Mg2SSe (P-4m2, #115), (100) biaxial strain, ε = +0.5%; HSE06; calculated band gap: 3.80 eV
Ca2UMoO6 (R3, #146); r2SCAN+U; site moments (U): 0.98 μB; site moments (Mo): 1.73 μB